Simulation summary

With r2SCAN+U, we obtain for Zr2MoO4(PO4)2 in Pbcn a cell volume (Z = 4) of 1074 Å³ and a volume per atom of 15.79 Å³.

With r2SCAN+rVV10, we obtain for YAlO3 in Pnma a cell volume of 202.2 Å³ and a number of atoms in the cell of 20.